Calculations on Sr<sub>2</sub>YPd<sub>4</sub>Ge<sub>3</sub> (space group No. 115) with r²SCAN yield an avg. Bader charge (Sr) of 1.39 e, an avg. Bader charge (Y) of 1.60 e, an avg. Bader charge (Pd) of -0.85 e and an avg. Bader charge (Ge) of -0.33 e.

Calculations on an In<sub>2</sub>Al<sub>3</sub>N<sub>5</sub>(100) slab (space group No. 5) (slab thickness = 10.9 Å) with r2SCAN+D3(BJ) yield a surface formation energy of 3.08 J/m^2.

With r²SCAN, we obtain for Y<sub>2</sub>CoAuAl<sub>4</sub> (space group No. 38) a worst-axis resistivity scaling figure of merit ρ<sub>0</sub> × λ of 40.7 ×10⁻¹⁶ Ω m².

With r2SCAN+U, we obtain for CsEuF<sub>3</sub> (space group No. 221) an average on-site plus induced spin moment μ<sub>s</sub> per Eu of 6.99 Bohr magnetons.

Calculations on RhIr<sub>2</sub>Mg<sub>3</sub> (space group No. 123) (fixed RhNi<sub>2</sub>Mg<sub>3</sub> cell) with r²SCAN yield a wavenumber of the lowest-lying optical phonon at the Brillouin zone centre (negative if imaginary) of 98.60 cm-1.

Calculations on wurtzite AlSb (space group P63mc) with r2SCAN+rVV10 shifted to the HSE06 gap yield a calculated energy difference ΔE (absorption onset minus band gap) of 0.79 eV, a photon energy hν at the 10 per micron onset of direct absorption of 2.84 eV, a 589 nm absorption coefficient due to k-conserving transitions of 0.050 per μm and a photovoltaic efficiency limit of a 0.5 μm film from direct optical transitions of 9.5 %.

Calculations on Zr<sub>2</sub>TiGa<sub>2</sub> (space group No. 127) with r²SCAN yield a total magnetic moment per atom of 0.44 μB/atom.

With PBEsol, we obtain for the (11-20) surface of MgSc2Au4In (space group R-3m) (9.4 Å film) a work function Φ of 4.02 eV.

With r2SCAN+U, we obtain for Ti<sub>5</sub>ReO<sub>12</sub> (space group No. 13) an energy lowering from the trial's own spin structure to the most stable one found, whether collinear or non-collinear of 0.0 meV per magnetic atom, an energy gain of noncollinear order at fixed geometry of 0.0 meV per magnetic atom, a stabilisation energy of non-collinear magnetic order with respect to the lowest-energy collinear order of 0.0 meV per magnetic atom, an energy gain of noncoplanar order over the lowest coplanar or collinear state of 0.0 meV per magnetic atom, an energy gain of the most stable spin configuration, collinear or otherwise, over ferromagnetic alignment of 33 meV per magnetic atom and a magnetization allowing for noncollinear spins of 0.00 T.

With HSE06, we obtain for Ni migration by the interstitial mechanism in Al2O3 (θ-phase, charge +2, unpaired electrons: 2) (remark: this method missed its lab check) a migration energy E<sub>m</sub> parallel to [0 1 0] of 0.53 eV.

With r²SCAN, we obtain for Ca<sub>2</sub>ZnAs<sub>2</sub> (space group No. 36) (absolute temperature 300 K) a cubic-to-harmonic force ratio in percent at classical thermal displacements of 18, a percentage contribution of four-phonon processes to the scattering of heat-carrying phonons of 6 and a percentage contribution of tunneling to thermal conductivity of 7.

Calculations on a Ca<sub>3</sub>Mn<sub>2</sub>Si<sub>3</sub>O<sub>12</sub>(110) slab (space group No. 88) (top layer a half-occupied layer of O, then 3 O, from the bulk band edges) with HSE06 yield a surface electron affinity χ of 3.81 eV.